At the r2SCAN+rVV10 level, orthorhombic Au1 Bi1 Sn2 (Cmcm) shows an exfoliation energy per unit area of 36.8 meV Å⁻², an exfoliation energy E_exf of 71 meV per atom, a monolayer DOS at EF of 0.42 per eV per atom, a single-layer work function Φ of 4.13 eV and a monolayer thickness between outermost atomic centers of 11.66 Å. At the DFT (r2SCAN) level, orthorhombic Li1 O3 (Imm2) shows an O 2p orbital occupancy per atom of 4.0 and a normalized first moment of the occupied O 2p projected density of states about the VBM of -4.02 eV. According to r2SCAN+U, orthorhombic Cr2 O5 Ti1 (Cmcm) has an avg. spin mag. moment per Cr (own + induced) of 3 Bohr magnetons. At the r2SCAN+rVV10 level, orthorhombic Cd1 Cu2 Se2 Si1 Te2 (Fmm2) (at T = 600 K) shows a cutoff frequency for 50% of the phonon heat transport of 26 cm-1 and a cutoff frequency for 90% of the phonon heat transport of 68 cm-1. At the DFT (r2SCAN) level, CaSi deposited on AlGaN₂(0001) shows an interfacial energy of 1.18 J m-2. According to DFT (r2SCAN), LaYIrPd (F-43m) has an ε2 at 3 eV excluding the intraband (Drude) term of 12 and an ε2 at 5 eV excluding the intraband (Drude) term of 8.2. At the r2SCAN+rVV10 level, a chalcopyrite MgGeP₂(001)/cubic GaAs(100) junction shows a shortest film–substrate distance of 2.37 Å. According to DFT (r2SCAN), arsenic replacing silicon at the interface between CoSi(001) and Si(001) (0.67 x 10^14 cm^-2) (remark: a nearly equal site gives another shift; an idealized interface; this method failed its lab check) has an electron barrier change due to interface doping, ΦBn(doped) − ΦBn(clean) of -0.08 eV. According to DFT (r2SCAN), tetragonal Cr1 Ir2 Ti3 (P4/mmm) has a small-sphere absorption in water over the 400–700 nm range of 9.6 μm²/μm³ and a small-sphere absorption in water over the 700–1350 nm range of 3.7 μm²/μm³. According to DFT (r2SCAN), monoclinic Ag1 Mg2 Pd8 (C2/m) has a real part ε1 of the complex permittivity for 633 nm light of -8.4 and an imaginary part of the dielectric function at 633 nm of 19. At the DFT (r2SCAN) level, tetragonal B2 Co1 Fe1 Y1 (I4̄m2) shows a B 2p orbital occupancy per atom of 2.6 and a centroid of the occupied B 2p PDOS (EF = 0) of -3.31 eV. According to DFT (r2SCAN), Ag2Ga2SSe3 (C2) (+0.8% biaxial strain in the (001) plane) has a softest optical mode frequency at q = 0 (negative if unstable) of 27.23 cm-1. At the DFT (r2SCAN) level, YMn8Fe4 (Cm) shows a largest atomic magnetic moment of 3.58 Bohr magnetons, a saturation magnetisation μ_0M_s of 0.09 T, a Fermi-level spin polarization magnitude of 11 % and an energy change from FM to the most stable non-FM ordering of -165 meV per magnetic atom. At the r2SCAN+rVV10 level, cubic Ag1 Br6 Eu1 Fr2 (Fm3̄m) shows a saturation magnetisation μ_0M_s of 0.20 T and a spin polarization at the Fermi level of 99 %. According to r2SCAN with HSE06 band edges, a Ptᵢ center in wurtzite AlN (P6₃mc) (growth conditions giving the lowest defect formation energy) (remark: further charges may be stable) has a formation energy (EF = Eg/2) of 8.37 eV. According to MACE-MPA-0 (machine-learned potential), monoclinic Ba1 Bi2 O2 Sr1 Te3 (Cm) (constrained to the BaSrBi₂O₂Se₃ lattice) has a softest optical mode frequency at q = 0 (negative if unstable) of 37.34 cm-1. At the Boltzmann transport at a constant relaxation time (r2SCAN's bands fitted to HSE06's, with spin-orbit coupling) level, trigonal Sb2 Se3 (P3̄m1) (temperature: 600, bands: hse06, doping: 19) shows a p-type Seebeck coefficient S (10¹⁹ cm⁻³, 600 K, CRTA) of 272 μV/K, a hole inertial (conductivity) effective mass at 600 K for p = 10¹⁹ cm⁻³ of 0.35 m_e, a Fermi surface complexity factor at a hole concentration of 10¹⁹ cm⁻³ and 600 K of 1.3, a maximum p-type power factor at 600 K (τ = 10 fs) of 56.4 μW/(cm K²), a p-type PF_max (best axis, 600 K, τ = 10 fs) of 59.3 μW/(cm K²) and a thermoelectric power factor (PF) anisotropy ratio, best/worst axis, with hole doping optimised for the best axis (T = 600 K) of 1.2. At the r2SCAN shifted to the HSE06 gap level, PbTbCuSe3 (Pnma) shows a static index of refraction (electronic only) of 3.05, an optical dielectric constant of 9.32, a real refractive index (589 nm) of 3.53, a birefringence in the long-wavelength limit of 0.109, a birefringence value (Δn) at λ = 589 nm of 0.243 and a direct absorption edge (α = 1 μm⁻¹) of 2.19 eV. At the TM level, orthorhombic Hf2 Mg1 O5 (Cmcm) (remark: doubtful: it includes the strain energy of another functional's geometry) shows an E_f of -3.38 eV atom⁻¹. At the DFT (r2SCAN) level, Ti4Rh3 (R-3) shows a ħω_p of 2.88 eV, a Fermi-surface rms average of vF of 2.33 ×10⁵ m/s, a ρλ of 15.2 ×10⁻¹⁶ Ω m², an ωp,min of 2.61 eV, a maximum plasma energy ħω_p of 3.36 eV and a ρλ product along the best axis of 11.8 ×10⁻¹⁶ Ω m². According to DFT (r2SCAN), rhombohedral Al1 As3 Ga3 Sb1 (R3m) has an E_f of -0.40 eV atom⁻¹. At the r2SCAN+U level, the trigonal Ni1 O6 Sn1 Te1(0001) surface (P3̄1c) (terminated by half a layer of NiTe, with 3 O beneath, from the bulk band edges) shows a surface ionisation energy of 7.02 eV. At the r2SCAN+rVV10 level, monoclinic Br11 Hg5 Tl1 (C2/m) shows an E_f of -0.59 eV atom⁻¹. At the EV93 level, tetragonal Ag2 I4 Se1 (I4/m) (constrained to the Ag₂TeI₄ lattice) shows a mean high-frequency relative permittivity of 5.905 and an isotropically averaged refractive index n(λ → ∞) of 2.430. According to DFT (r2SCAN), Cs2IrTe3O12 (C2/m) (at 600 K) has a cutoff frequency for 50% of the phonon heat transport of 47 cm-1 and a cutoff frequency for 90% of the phonon heat transport of 253 cm-1. At the DFT (r2SCAN) level, orthorhombic Cu2 Ge1 S2 Se2 Zn1 (Fmm2) shows a stiffness coefficient c44 of 43.8 GPa, a stiffness coefficient c55 of 46.3 GPa and a stiffness coefficient c66 of 20.1 GPa. According to DFT (r2SCAN), tetragonal As3 Ba2 Bi1 Pd4 (P4̄m2) has a Ba 5d projected DOS at the Fermi level (states/eV per Ba atom) of 0.41, a Pd 4d projected DOS at the Fermi level (states/eV per Pd atom) of 0.40, a Bi 6s projected DOS at the Fermi level (states/eV per Bi atom) of 0.032, a Bi 6p projected DOS at the Fermi level (states/eV per Bi atom) of 0.54, an As 4s projected DOS at the Fermi level (states/eV per As atom) of 0.052 and an As 4p projected DOS at the Fermi level (states/eV per As atom) of 0.61. According to hybrid DFT (HSE06), monoclinic Cd5 S2 Te4 Zn1 (Cm) has a calculated min. direct gap of 1.383 eV. According to r2SCAN+rVV10, FrLiTe (P4/nmm) has a Fr-site Vzz of 0.115 ×10²¹ V/m², a (Vxx − Vyy)/Vzz at the Fr site of 0.00, a Li-site Vzz of 0.069 ×10²¹ V/m², a (Vxx − Vyy)/Vzz at the Li site of 0.00, an abs(CQ) for Li of 0.067 MHz and a maximum lithium nuclear quadrupole resonance (NQR) frequency of 0.034 MHz. According to DFT (r2SCAN), cubic Ir1 Rh3 (Pm3̄m) (+1.5% uniaxial strain parallel to [001]) has a softest optical mode frequency at q = 0 (negative if unstable) of 149.1 cm-1. According to r2SCAN+rVV10, amorphous Se₀.₅₁Ge₀.₂₉Sb₀.₂ (remark: a learned potential made the glass) has a harmonic heat capacity at 100 K of 0.209 J/(g K), a harmonic heat capacity at 150 K of 0.246 J/(g K), a harmonic heat capacity at 200 K of 0.264 J/(g K), a harmonic heat capacity at 250 K of 0.273 J/(g K), a harmonic heat capacity at 300 K of 0.278 J/(g K) and a harmonic heat capacity at 400 K of 0.284 J/(g K). According to r2SCAN+rVV10, P21/m Ta2Se3(10-1) on P-3m1 Ba3MgNb2O9(11-20) (remark: this method failed a lab check: work of separation) has a separation work of 1.03 J m-2.